In3Al3AsN4Sb (space group Cm, monoclinic) was studied in DFT-HSE06 (remark: doubtful: it includes the strain energy of another functional's geometry), where its energy of mixing from In3Al3As5Sb and In3Al3N5Sb in the Cm structure equals 95.83 meV/atom.
Ni2Se3O8 (space group C2/c, monoclinic) was studied in r2SCAN+U, where its elastic constant (C46) equals -4.6 GPa.
Within DFT-r2SCAN, Hf2IrAu3 (space group P4mm) is found to have a nearest neighbours (Hf–Ir) of 2.79 Å, a nearest neighbours (Hf–Au) of 2.80 Å, a nearest neighbours (Au–Au) of 2.84 Å and a nearest neighbours (Ir–Au) of 2.84 Å.
Within r2SCAN+U, Ba2MnTaO6 (space group C2/c) is found to have an elastic constant (C11) of 294 GPa, an elastic constant (C12) of 94.0 GPa, an elastic constant (C13) of 84.0 GPa, an elastic constant (C22) of 250 GPa, an elastic constant (C23) of 73.9 GPa and an elastic constant (C33) of 293 GPa.